Calculated properties

Lu₃Ir₄Ge₄ in No. 71 by r²SCAN -> unit cell volume 382.1 Å³, number of atoms in the cell 22